DFT results

Task: estimate the PBE result for MgSO (space group R3, #146).
Answer: unit-cell volume (hexagonal axes) 497.2 Å³, number of atoms in the cell 36 and volume per atom 13.81 Å³

Task: estimate the r²SCAN result for Y3GaN2 (space group P63/mmc, #194).
Answer: volume of the unit cell (Z = 2) 216.5 Å³

Q: What does rMS-RPBEl give for SrRhSn (space group P4/nmm, #129)?
A: The cell volume (Z = 2) is 157.7 Å³ and the volume per atom is 26.29 Å³.

Task: estimate the r²SCAN result for Ti3V2Ru2 (space group R-3m, #166).
Answer: volume of the unit cell (hexagonal axes, 21 atoms) 304.5 Å³

Q: What does Stillinger-Weber (force field) give for Cd6Se3TeS2 (space group P31m, #157)?
A: The volume of the conventional unit cell (Z = 1) is 331.6 Å³.

Task: estimate the PBEsol result for NaLiSe (space group F-43m, #216).
Answer: unit cell volume 265.4 Å³ and number of atoms in the cell 12

Task: estimate the PET-MAD-S 1.6 (machine-learned potential) result for GeC3 (space group Imm2, #44).
Answer: unit-cell volume 137.3 Å³, number of formula units Z 4 and volume per atom 8.584 Å³

Task: estimate the GFN1-xTB (tight binding) result for Ga3InN4 (space group P3m1, #156).
Answer: unit cell volume (8 atoms) 111.4 Å³

Q: What does r²SCAN give for CaTiGe2O7 (space group C2)?
A: The volume of the conventional unit cell (Z = 2) is 272.4 Å³.

Task: estimate the MACE-MPA-0 (machine-learned potential) result for Zr2Cu4Si3Ge (space group Amm2, #38).
Answer: unit cell volume 294.1 Å³, number of atoms in the cell 20 and volume per atom 14.71 Å³

Q: What does PBEsol give for Ti3Sb (space group I4/mcm, #140)?
A: The volume of the unit cell is 564.5 Å³ and the number of formula units Z is 8.

Q: What does PET-OMat-S (machine-learned potential) give for NbW5IrPt (space group Pmm2)?
A: The unit cell volume is 129.3 Å³, the number of formula units Z is 1 and the volume per atom is 16.16 Å³.

Task: estimate the LDA result for In3PAsSb (space group P3m1, #156).
Answer: cell volume V 172.0 Å³, number of formula units Z 1 and volume per atom 28.66 Å³

Q: What does PBE give for Si2CGe (space group P3m1, #156)?
A: The volume of the unit cell is 61.79 Å³ and the number of atoms in the cell is 4.

Q: What does r²SCAN give for NbBe2C2 (space group P-3m1, #164)?
A: The volume of the unit cell is 43.10 Å³, the number of atoms in the cell is 5 and the volume per atom is 8.620 Å³.

Q: What does r²SCAN+U give for NaFeRh2O8 (space group P2/c, #13)?
A: The cell volume is 273.1 Å³, the number of atoms in the cell is 24 and the volume per atom is 11.38 Å³.

Q: What does PBEsol give for SrInSiH (space group P3m1, #156)?
A: The volume of the conventional unit cell is 81.76 Å³ and the number of atoms in the cell is 4.

Q: What does r²SCAN+D4 give for lithium perchlorate (space group Pnma, #62)?
A: The conventional cell volume (Z = 4) is 277.2 Å³.

Task: estimate the PET-OMAD-S (machine-learned potential) result for VW4 (space group Fmmm, #69).
Answer: unit-cell volume (20 atoms) 304.1 Å³

Task: estimate the HSEsol result for corundum-type Co4Nb2O9.
Answer: unit cell volume 316.2 Å³ and number of formula units Z 2

Task: estimate the r²SCAN+rVV10 result for Ca3In2Al (space group Cmmm, #65).
Answer: unit cell volume (12 atoms) 324.4 Å³

Task: estimate the MACE-MPA-0 (machine-learned potential) result for Sr3HfTaNbO9 (space group Amm2).
Answer: cell volume 412.7 Å³ and number of formula units Z 2

Task: estimate the r²SCAN result for CuAl4O8H3 (space group R-3m, #166).
Answer: unit-cell volume (hexagonal axes) 393.1 Å³, number of atoms in the cell 48 and volume per atom 8.190 Å³

Q: What does r²SCAN+rVV10 give for C30H28CuN8O6S2 (space group P-1, #2)?
A: The unit cell volume (75 atoms) is 753.8 Å³ and the volume per atom is 10.05 Å³.

Q: What does SevenNet-0 (machine-learned potential) give for LiAgF2 (space group Pmn21, #31)?
A: The volume of the unit cell (8 atoms) is 109.3 Å³.

Q: What does r²SCAN give for Pb6Cu2Sn2Se9 (space group R-3m, #166)?
A: The conventional cell volume (hexagonal axes, Z = 3) is 1527 Å³ and the volume per atom is 26.79 Å³.

Task: estimate the PET-OMat-S (machine-learned potential) result for Mn3Fe5Co (space group Imm2).
Answer: volume of the unit cell 202.8 Å³ and number of atoms in the cell 18

Q: What does r²SCAN give for YBeBO4 (space group I-4, #82)?
A: The volume of the unit cell (14 atoms) is 133.8 Å³.

Q: What does r²SCAN give for lithium fluoride (space group Pnma, #62)?
A: The unit cell volume is 140.0 Å³ and the number of atoms in the cell is 16.

Q: What does HSE06+D3(BJ) give for NbSn2PtSe8 (space group P2/m)?
A: The unit cell volume (Z = 1) is 276.2 Å³ and the volume per atom is 23.02 Å³.

Task: estimate the r²SCAN+rVV10 result for Zn4Se3S (space group Pmn21).
Answer: volume of the unit cell 346.2 Å³, number of formula units Z 2 and volume per atom 21.64 Å³

Q: What does rVV10 give for Sc4C2F3 (space group P-3m1, #164)?
A: The unit cell volume is 119.2 Å³ and the number of atoms in the cell is 9.